First-principles data

At the DFT (r2SCAN) level, BiMgIrO6 in P-31c shows an electrons per atom (filled shells, O 2p) of 4.9 and a band centre from the valence band top (filled shells, O 2p) of -3.32 eV. At the r2SCAN+rVV10 level, TaRaKS4 in P2_1/m, monoclinic shows an electrons per atom (filled shells, K 3p) of 6.0, a band centre from the valence band top (filled shells, K 3p) of -12.68 eV, an electrons per atom (filled shells, Ta 5d) of 3.7, an electrons per atom (filled shells, S 3p) of 4.8 and a band centre from the valence band top (filled shells, S 3p) of -1.51 eV. At the DFT (r2SCAN) level, Al12W in Im-3, cubic shows an electrons per atom (filled shells, W 5d) of 5.6, a band centre from the Fermi level (filled shells, W 5d) of -2.30 eV, an electrons per atom (filled shells, Al 3p) of 2.1 and a band centre from the Fermi level (filled shells, Al 3p) of -3.90 eV. At the DFT (r2SCAN) level, SnAlGa5 in P4/mmm, tetragonal shows an electrons per atom (filled shells, Sn 5s) of 1.4, a band centre from the Fermi level (filled shells, Sn 5s) of -6.69 eV, an electrons per atom (filled shells, Sn 5p) of 2.3 and a band centre from the Fermi level (filled shells, Sn 5p) of -3.37 eV. According to DFT (r2SCAN), ScRb3Si2O7 in P6_3/mmc, hexagonal has an electrons per atom (filled shells, Rb 4p) of 5.9, a band centre from the valence band top (filled shells, Rb 4p) of -9.07 eV, an electrons per atom (filled shells, Sc 3d) of 1.2, a band centre from the valence band top (filled shells, Sc 3d) of -2.82 eV, an electrons per atom (filled shells, Si 3p) of 0.9 and a band centre from the valence band top (filled shells, Si 3p) of -4.01 eV. At the r2SCAN+rVV10 level, BaP in P-62m, hexagonal shows an electrons per atom (filled shells, Ba 5p) of 6.0, a band centre from the valence band top (filled shells, Ba 5p) of -13.14 eV, an electrons per atom (filled shells, P 3p) of 4.5 and a band centre from the valence band top (filled shells, P 3p) of -1.76 eV. According to DFT (r2SCAN), SnGaZn11 in C2/m, monoclinic has an electrons per atom (filled shells, Sn 5s) of 1.9, a band centre from the Fermi level (filled shells, Sn 5s) of -6.80 eV, an electrons per atom (filled shells, Sn 5p) of 3.0 and a band centre from the Fermi level (filled shells, Sn 5p) of -3.78 eV. According to DFT (r2SCAN), triiron silicide (Fe3Si) in Pm-3n, cubic has an electrons per atom (filled shells, Fe 3d) of 6.8, a band centre from the Fermi level (filled shells, Fe 3d) of -2.77 eV, an electrons per atom (filled shells, Si 3p) of 3.3 and a band centre from the Fermi level (filled shells, Si 3p) of -4.49 eV. According to DFT (r2SCAN), Sn3Ta4Zr2C3 in C2/c, monoclinic has an electrons per atom (filled shells, Sn 5p) of 2.8, a band centre from the Fermi level (filled shells, Sn 5p) of -3.82 eV, an electrons per atom (filled shells, C 2p) of 3.3 and a band centre from the Fermi level (filled shells, C 2p) of -4.73 eV. According to DFT (r2SCAN), IrTl2NaF6 in Fm-3m, cubic has an electrons per atom (filled shells, Tl 6s) of 1.9, a band centre from the valence band top (filled shells, Tl 6s) of -3.75 eV, an electrons per atom (filled shells, Tl 6p) of 0.4, a band centre from the valence band top (filled shells, Tl 6p) of -5.10 eV, an electrons per atom (filled shells, Ir 5d) of 7.0 and a band centre from the valence band top (filled shells, Ir 5d) of -1.81 eV. At the DFT (r2SCAN) level, Rh2Ba7Na3 in Cmmm, orthorhombic shows an electrons per atom (filled shells, Ba 5p) of 6.0, a band centre from the Fermi level (filled shells, Ba 5p) of -14.32 eV, an electrons per atom (filled shells, Rh 4d) of 9.1 and a band centre from the Fermi level (filled shells, Rh 4d) of -1.96 eV. According to r2SCAN+rVV10, OsAc3Br3 in P2_1/m, monoclinic has an electrons per atom (filled shells, Br 4p) of 5.3 and a band centre from the Fermi level (filled shells, Br 4p) of -5.49 eV. According to r2SCAN+rVV10, Tl2PbSnCl6 in P21/c has an electrons per atom (filled shells, Tl 6s) of 2.0, a band centre from the valence band top (filled shells, Tl 6s) of -4.19 eV, an electrons per atom (filled shells, Tl 6p) of 0.7, an electrons per atom (filled shells, Pb 6s) of 2.0, a band centre from the valence band top (filled shells, Pb 6s) of -7.13 eV and an electrons per atom (filled shells, Pb 6p) of 1.3. At the r2SCAN+rVV10 level, BiBr11 in P-1, triclinic shows an electrons per atom (filled shells, Bi 6s) of 2.0, a band centre from the valence band top (filled shells, Bi 6s) of -9.77 eV, an electrons per atom (filled shells, Bi 6p) of 2.0, an electrons per atom (filled shells, Br 4p) of 5.1 and a band centre from the valence band top (filled shells, Br 4p) of -2.04 eV. At the DFT (r2SCAN) level, Ir3MgCa2Si4 in P-4m2, tetragonal shows an electrons per atom (filled shells, Ir 5d) of 8.3, a band centre from the Fermi level (filled shells, Ir 5d) of -3.24 eV, an electrons per atom (filled shells, Si 3p) of 3.1 and a band centre from the Fermi level (filled shells, Si 3p) of -3.64 eV. According to DFT (r2SCAN), Al2Au2La in I4/mmm, tetragonal has an electrons per atom (filled shells, La 5d) of 2.1, a band centre from the Fermi level (filled shells, La 5d) of -2.30 eV, an electrons per atom (filled shells, La 4f) of 0.2, a band centre from the Fermi level (filled shells, La 4f) of -1.81 eV, an electrons per atom (filled shells, Au 5d) of 9.5 and a band centre from the Fermi level (filled shells, Au 5d) of -5.40 eV. According to DFT (r2SCAN), cordierite (Al4Mg2Si5O18) has an electrons per atom (filled shells, Al 3p) of 0.7, a band centre from the valence band top (filled shells, Al 3p) of -3.61 eV, an electrons per atom (filled shells, Si 3p) of 0.9, a band centre from the valence band top (filled shells, Si 3p) of -4.21 eV, an electrons per atom (filled shells, O 2p) of 5.2 and a band centre from the valence band top (filled shells, O 2p) of -2.58 eV. According to r2SCAN+rVV10, GeB2F8 in C2, monoclinic has an electrons per atom (filled shells, F 2p) of 5.5 and a band centre from the valence band top (filled shells, F 2p) of -3.25 eV. According to r2SCAN+rVV10, C8H8I2NO2Rh in P-1 has an electrons per atom (filled shells, C 2p) of 2.6, a band centre from the valence band top (filled shells, C 2p) of -5.74 eV, an electrons per atom (filled shells, O 2p) of 4.4, a band centre from the valence band top (filled shells, O 2p) of -6.42 eV, an electrons per atom (filled shells, I 5p) of 5.5 and a band centre from the valence band top (filled shells, I 5p) of -1.04 eV. At the DFT (r2SCAN) level, Na3Sc(BO3)2 in P21/c shows an electrons per atom (filled shells, Sc 3d) of 1.2, a band centre from the valence band top (filled shells, Sc 3d) of -3.49 eV, an electrons per atom (filled shells, B 2p) of 1.1, a band centre from the valence band top (filled shells, B 2p) of -4.49 eV, an electrons per atom (filled shells, O 2p) of 5.0 and a band centre from the valence band top (filled shells, O 2p) of -2.78 eV. According to DFT (r2SCAN), PdNi3TiZrHfAs4 in Pm, monoclinic has an electrons per atom (filled shells, As 4p) of 3.8 and a band centre from the Fermi level (filled shells, As 4p) of -4.40 eV. At the r2SCAN+rVV10 level, In4PbBi3 in I4/mcm shows an electrons per atom (filled shells, Bi 6s) of 1.8, a band centre from the Fermi level (filled shells, Bi 6s) of -10.62 eV, an electrons per atom (filled shells, Bi 6p) of 3.2 and a band centre from the Fermi level (filled shells, Bi 6p) of -2.53 eV. At the r2SCAN+rVV10 level, RbIBr3 in Pmmn shows an electrons per atom (filled shells, Rb 4p) of 6.0, a band centre from the Fermi level (filled shells, Rb 4p) of -10.62 eV, an electrons per atom (filled shells, I 5p) of 4.5, a band centre from the Fermi level (filled shells, I 5p) of -3.58 eV, an electrons per atom (filled shells, Br 4p) of 5.4 and a band centre from the Fermi level (filled shells, Br 4p) of -2.41 eV. At the DFT (r2SCAN) level, Sc3ZrGe2C2 in P3m1 shows an electrons per atom (filled shells, Sc 3d) of 1.7, an electrons per atom (filled shells, Zr 4d) of 2.9, an electrons per atom (filled shells, Ge 4s) of 1.6, a band centre from the Fermi level (filled shells, Ge 4s) of -8.09 eV, an electrons per atom (filled shells, Ge 4p) of 2.9 and a band centre from the Fermi level (filled shells, Ge 4p) of -2.14 eV.